Computed values

Formula, Symmetry, Case, Method, Net moment [μB per atom]
CrRh3, "Pm-3m, cubic", +2.4% uniaxial deformation along [111], DFT (LDA), 0.30
Cr3Mn3P2, "C2, monoclinic", -, DFT-r2SCAN, 0.00